Simulation summary

* V2KSbO8 (Pnma): r2SCAN energy above hull 0.0 meV/atom, cohesive energy 5.21 eV/atom, density 3.68 g/cm³, formation energy with spin-orbit coupling -2.250 eV/atom
* SnCdSSe (P-6m2), in the CdPbSSe lattice: rev-vdW-DF2 lowest optical phonon at the zone centre (negative if imaginary) -27.31 cm⁻¹
* Mn4Cs3P12O36 (Cm): r²SCAN+U electron density of states mass 10 m_e, effective density of conduction states at 300 K 7.9e+20 per cm³, distance to the next conduction band of its spin 4.00 eV, distance to the conduction bottom of the other spin 2.46 eV, hole density of states mass 12 m_e, effective density of valence states at 300 K 1.1e+21 per cm³
* Sc3Ir (Pnma): r2SCAN resistivity times mean free path along worst axis 41.6 ×10⁻¹⁶ Ω m²
* GaCo3, (100) film, approx. thickness 7 Å, In instead of the outermost Ga: PBEsol work function 4.66 eV
* NiSbAsO6 (P-31c): r²SCAN+U quadrupole coupling size (Sb) 95.4 MHz, highest NQR line (Sb) 28.6 MHz, field gradient Vzz (As) 2.05 ×10²¹ V/m², field gradient's asymmetry (As) 0.00, quadrupole coupling size (As) 15.4 MHz, highest NQR line (As) 7.71 MHz
* WLaBO6 (P21): an optimally tuned hybrid (PBE-based, with a spin-orbit correction) calculated excess of the least direct gap over the band gap, by the optimally tuned hybrid 0.33 eV
* PdGeSb2S6 (C2/m): r²SCAN+rVV10 calculated least direct gap 0.84 eV
* film of Ti2AlN (0001) (P63/mmc) on RuP2 (001) (Pnnm): r²SCAN+rVV10 (remark: this method failed a lab check: work of separation) work of separation 5.08 J/m²
* TaTiC2 (P4/mmm), dilute Au solute: r2SCAN (remark: it replaces C) heat of solution at saturation 3.67 eV, change of volume 15.4 Å³ per solute atom
* Eu2TeF2 (I4/mmm): r2SCAN sizes of spin moments (with spin-orbit coupling, Eu) 6.72 μB, net spin moment (with spin-orbit coupling) 13.96 μB per formula unit
* AlAu2Ba (Pnma): r2SCAN width of hyperbolic range 0.00 eV, mean interband ε2 from 800 to 2500 nm 37
* non-crystalline Se-Sb-Ge (39 at.% Sb and 9 at.% Ge, balance Se): r²SCAN+rVV10 (remark: a learned potential made the glass) density 5.183 g/cm³, Young's modulus 20.879 GPa, mean coordination 2.677, mean bond length 2.629 Å, formation energy -0.143 eV/atom
* SnAu2BaS4 (C2221), potassium at the barium position, optimal growth conditions for forming the defect: r²SCAN+rVV10 with HSE06 band edges formation energy with Fermi level in mid gap -0.18 eV
* AgRbI2 (Cmcm): r²SCAN+rVV10 electrons per atom (filled shells, Rb 4p) 6.0, band centre from the valence band top (filled shells, Rb 4p) -10.49 eV, electrons per atom (filled shells, Ag 4d) 9.9, band centre from the valence band top (filled shells, Ag 4d) -2.93 eV, electrons per atom (filled shells, I 5p) 5.6, band centre from the valence band top (filled shells, I 5p) -1.86 eV
* Al3WHf2 (R-3m): r2SCAN bulk modulus 154 GPa